Computed values

BaAg2TiTeS2Se (P1) | SevenNet-l3i5 (machine-learned potential) | unit cell volume: 232.1 Å³ | number of formula units Z: 1
Al-Ir compound Al2Ir (P4/mmm, tetragonal) | PET-OMAD-S (machine-learned potential) | volume of the unit cell: 50.59 Å³ | number of formula units Z: 1 | volume per atom: 16.86 Å³
Pt-Cu compound PtCu2 (Fm-3m, cubic) | GGA-PBEsol | unit cell volume (12 atoms): 186.1 Å³
In4AlBi4Sb (indium aluminum bismuth antimonide) (P1, triclinic) | r²SCAN | unit cell volume: 364.9 Å³ | number of atoms in the cell: 10 | volume per atom: 36.49 Å³
Co3NiSi8 (cobalt nickel silicide) (Pmmm, orthorhombic) | GFN1-xTB (tight binding) | volume of the conventional unit cell (Z = 1): 166.6 Å³
Ti-Mo-W-Fe compound TiMoW2Fe8 (P3m1, trigonal) | EAM (force field) | cell volume: 155.6 Å³ | number of atoms in the cell: 12
RbKNaAs (rubidium potassium sodium arsenide) (F-43m, cubic) | GGA-PBEsol | unit-cell volume: 472.2 Å³ | number of formula units Z: 4
CsNaAg4Te3 (cesium sodium silver telluride) (P4/mmm, tetragonal) | r²SCAN+rVV10 | volume of the unit cell: 246.6 Å³ | number of formula units Z: 1
ScFeO3 (scandium iron oxide) (Amm2, orthorhombic) | CHGNet 0.3.0 (machine-learned potential) (remark: not the ground state) | conventional cell volume: 133.5 Å³ | number of formula units Z: 2
Fe-Co compound Fe7Co (Pmmm, orthorhombic) | EAM (force field) | volume of the conventional unit cell: 93.19 Å³ | number of formula units Z: 1 | volume per atom: 11.65 Å³
Ru-Al compound Ru7Al (Fmm2, orthorhombic) | MACE-MPA-0 (machine-learned potential) | volume of the conventional unit cell (Z = 4): 446.7 Å³ | volume per atom: 13.96 Å³
WC-type chromium monocarbide | r²SCAN | conventional cell volume (2 atoms): 16.36 Å³
barium magnesium tungstate (I4/mmm, tetragonal) | TM | cell volume: 266.0 Å³ | number of formula units Z: 2
germanium disulfide (P-4c2, tetragonal) | r²SCAN+D4 | volume of the conventional unit cell: 733.8 Å³ | number of atoms in the cell: 30
CaHgSe2 (R-3m) | GGA-PBEsol | unit-cell volume (hexagonal axes): 292.4 Å³ | number of atoms in the cell: 12
Mg4Sc5Ni (P4/mmm) | GGA-PBEsol | volume of the unit cell (10 atoms): 212.8 Å³